[GW (G₀W₀@r2SCAN)] BaBe(BF4)F3 (space group P21), start: r²SCAN: computed electronic band gap = 12.87 eV
[r2SCAN+rVV10] NdSb7Te2 (space group R-3m) (remark: 4f moments left out): magnetic moment per atom = 0.00 μ_B/atom
[r2SCAN+rVV10] Zn2SeCl2 (space group C2): magnetic moment per atom = 0.00 μ_B/atom
[DFT-r2SCAN] hexagonal Tc3B4C (space group No. 187), wavelength: 633, thickness: 10: metric chroma (C*) = 5, total solar absorptance of a smooth, flat surface = 52 %, visible light transmittance of a film 10 nm thick = 22 %, width of the energy window where the principal components of Re ε differ in sign = 0.00 eV, difference in %R between polarizations (λ = 633 nm) = 1 points
[DFT-r2SCAN] hexagonal Hf3CdB4 (space group No. 187): electrical resistivity at 300 K = 12.9 micro-ohm cm
[Tersoff (force field)] wurtzite Si0.5Ge0.5 (space group No. 186), -1.6% biaxial strain in the (0001) plane: strain energy per atom = 7.027 meV atom⁻¹, ⟨σ∥⟩ (tension positive) = -3.378 GPa
[PET-OMAD] tetragonal K2HgSnTe4 (space group No. 121): isochoric thermal pressure coefficient γV (ML potential, 300 K) = 1.84 MPa/K
[mBJ] antiperovskite potassium auride oxide, -0.5% biaxial strain in the (001) plane: computed electronic band gap = 1.72 eV
[DFT (LDA)] B1 zinc(II) oxide: E_f = -1.59 eV/atom; vs measured: ZnO (wurtzite, P63mc): formation enthalpy = -350.5 kJ/mol (298.15 K)
[DFT-r2SCAN] rhombohedral Ta3BeB5 (space group No. 155): E_f = -0.72 eV/atom
[DFT-r2SCAN] RhCuAl2 (space group Fm-3m): electrical resistivity at 300 K = 10.8 micro-ohm cm
[DFT-r2SCAN] monoclinic BaBe2(BO3)(PO4) (space group No. 7), no spin: D_calc = 3.93 g/cm^3, atomisation energy per atom = 6.19 eV/atom
[DFT-r2SCAN] tetragonal La2HgGe2 (space group No. 127): magnetic moment per atom = 0.00 μ_B/atom
[r2SCAN+rVV10 with independent particles and HSE06's gap, where absorption reaches 1 per μm] K2SnI4 (space group C2/m): photon energy at α = 1 × 10⁴ cm⁻¹ = 2.55 eV
[DFT-HSE06] Li5BiO5 (space group C2/m): computed electronic band gap = 3.22 eV
[r2SCAN+U+rVV10] tetragonal CsTiCl4 (space group No. 127): average volume per atom = 29.2 A^3/atom
[DFT-PBE] rhombohedral ordered Sc0.5In0.5N (space group No. 166), +5.4% shear strain between [0001] and [1-100]: strain energy per atom = 8.466 meV atom⁻¹, shear stress τ = 4.073 GPa
[DFT-HSE06] BN (space group Fmm2): computed electronic band gap = 4.67 eV; vs measured: BN (phase not stated): band gap = 6.4 eV (300 K, indirect)
[r2SCAN+U+rVV10] orthorhombic YAgMnBr6 (space group No. 34): D_calc = 4.72 g/cm^3, formation energy with respect to competing phases = 32 meV atom⁻¹
[DFT-r2SCAN] TaNiP (space group Pnma): D_calc = 11.76 g/cm^3, formation energy with respect to competing phases = 0 meV atom⁻¹, atomisation energy per atom = 6.14 eV/atom, density of states at the Fermi level = 0.13 per eV per atom
[DFT-r2SCAN] rhombohedral TlLaSe2 (space group No. 166): electronic contribution to the dielectric constant from r2SCAN = 7.04
[DFT-PBEsol] SnZnSe2 (space group P-4m2) (remark: doubtful: the cell is unstable against strain in DFT): c11 = 56.33 GPa, c12 = 27.55 GPa, c13 = 44.52 GPa, c33 = 79.37 GPa, c44 = -54.48 GPa
[DFT-PBE] orthorhombic Li12Cu5Al3 (space group No. 25), no spin: D_calc = 2.53 g/cm^3, atomisation energy per atom = 2.45 eV/atom, density of states at the Fermi level = 0.37 per eV per atom
[r2SCAN+rVV10] tetragonal BeFe2Se4 (space group No. 82): E_f = -0.45 eV/atom